Computed values

crystal; space group; system; theory; remark; result
cubic Ag(111)/cubic PdCu3(111) junction; -; -; r2SCAN+rVV10; -; "W_sep 2.60 J m-2; smallest cross-interface atomic separation 2.54 Å; junction contact potential -0.52 eV"
K2Pd3S4; Fddd; -; DFT (r2SCAN); -; "√⟨u²⟩ per Cartesian component for K at 298 K 0.196 Å; √⟨u²⟩ per Cartesian component for Pd at 298 K 0.132 Å; √⟨u²⟩ per Cartesian component for S at 298 K 0.143 Å"
CaTi2O5; Pmmn; -; DFT (r2SCAN); -; "mean force-constant self-term for Ca 104 N/m; mean force-constant self-term for Ti 502 N/m; mean force-constant self-term for O 228 N/m"
K4OF2; Pbam; -; DFT (r2SCAN); -; "mean Bader basin volume V_Bader of K 20.5 Å3; mean Bader basin volume V_Bader of O 21.4 Å3; mean Bader basin volume V_Bader of F 18.9 Å3"
Sr3In4Sn2; C2/m; -; DFT (r2SCAN); -; "In 5s orbital occupancy per atom 1.2; band center ε_5s − EF of occupied In states -6.05 eV; In 5p orbital occupancy per atom 2.4; band center ε_5p − EF of occupied In states -2.78 eV; Sn 5s orbital occupancy per atom 1.4; band center ε_5s − EF of occupied Sn states -7.67 eV"
SrMg3Au2; P6/mmm; -; DFT (r2SCAN); -; "volume-normalised absorption cross-section of a small spherical particle in water over 400–700 nm 24 μm²/μm³; volume-normalised absorption cross-section of a small spherical particle in water over 700–1350 nm 2.6 μm²/μm³"
LiBaB3S6; Cc; -; DFT (r2SCAN); -; "electron Fröhlich parameter αe 3.20; conduction-band polaron binding energy 95 meV; electron-polaron mass m_pol 3.2 m_0; hole Fröhlich parameter αh 3.81; binding energy of the hole polaron 113 meV; hole-polaron mass m_pol 5.6 m_0"
BaHgSe2; Pmc2_1; potassium atom occupying a barium lattice site (KBa), site 2a at 0 0.39 0.32, in the growth that favours it most; r2SCAN+rVV10 with HSE06 band edges; -; "formation energy at the VBM for charge state +1 0.81 eV; formation energy at the VBM for charge state 0 0.76 eV; formation energy at the VBM for charge state -1 0.82 eV"
wolframite-type scandium orthotantalate; -; -; DFT (r2SCAN); -; "aa component of the lattice thermal conductivity tensor at room temperature (BTE with r2SCAN force constants) 9.72 W/(m K); phonon thermal conductivity along b at room temperature from r²SCAN Boltzmann transport calculations 6.74 W/(m K); κph ∥ c (300 K, BTE, r2SCAN) 11.86 W/(m K); r2SCAN BTE mean free path Λ50 at 50% thermal conductivity accumulation at room temperature 41.7 nm; directionally averaged lattice thermal conductivity κl at room temperature for a monoisotopic composition (Peierls–Boltzmann equation, r2SCAN) 9.45 W/(m K); Γ_4ph/Γ_total of heat-carrying phonons at room temperature (r2SCAN, BTE) 3.3 %"
In2SeI4; I4/mmm; -; optB88-vdW; -; "directional harmonic mean hole mass ⟨1/mh*⟩⁻¹ 0.426 m_0; Voigt–Reuss–Hill shear modulus 6.50 GPa; Young's modulus E in the Hill approximation 16.82 GPa; second-order elastic constant C11 31.58 GPa; second-order elastic constant C12 7.90 GPa"
I41md TaP(101) on Fm-3m MgO(100), fit 2; -; -; r2SCAN+rVV10 with HSE06 band edges; this method failed a lab check: a barrier's change between two metals on one substrate; "n-SBH 3.58 eV; p-SBH 3.12 eV"
TaPt8; I4/mmm; -; HSE12; -; computed E_gap 0.00 eV
Gd3ZnAlS7; P6_3; -; r2SCAN and HSE06; -; "electronic dielectric constant 6.06; ionic dielectric constant 8.44; optical refractive index 2.46; n_max − n_min 0.054; reflectivity below the band gap 0.178; electronic dipole polarizability 38.6 Å³ per formula unit"
Ca3Cu4Ge4; Immm; -; DFT (r2SCAN); -; ΔHf -0.43 eV per atom
Pmmn Cu3Sn(001) on Fm-3m TaC(100); -; -; r2SCAN+rVV10; -; "W_sep 1.51 J m-2; smallest cross-interface atomic separation 2.00 Å; junction contact potential 1.01 eV"
Sr3RhTi2O9; P-3m1; -; DFT (r2SCAN); -; "unscreened intraband plasma energy 1.55 eV; unscreened plasma energy (minimum over polarisation directions) 0.80 eV; lowest plasmon energy 0.79 eV; width of the transparent window on the high-energy side of the plasmon 1.25 eV; solar absorptivity of the opaque material 79 %; visible transmittance T_vis at a film thickness of 10 nm 79 %"